r2SCAN predicts that LaIrPtAl5 [Imm2] has a width of hyperbolic range of 0.00 eV and a mean interband ε2 from 800 to 2500 nm of 32. r2SCAN+rVV10 gives In3Te [P63/mmc] a mean Bader charge (In) of 0.25 e and a mean Bader charge (Te) of -0.75 e. r2SCAN gives barium bismuth niobate (BaBi2Nb2O9) [Cmc2_1, no. 36] a mean Bader charge (Ba) of 1.58 e, a mean Bader charge (Bi) of 1.97 e, a mean Bader charge (Nb) of 2.84 e and a mean Bader charge (O) of -1.25 e. r2SCAN gives Ag3Ga8Al2 [C2/m, no. 12] a mean Bader charge (Ag) of -0.21 e, a mean Bader charge (Ga) of -0.19 e and a mean Bader charge (Al) of 1.08 e.